Formula & Symmetry & Functional & Resistivity times mean free path along worst axis [×10⁻¹⁶ Ω m²] \\
\hline
Y2RuRh & P4/mmm & r2SCAN & 12.2 \\